DFT results

AM05 run on titanium monoaluminide (TiAl) [P-6m2, no. 187] (remark: doubtful) finished: total magnetic moment = 0.00 μB per formula unit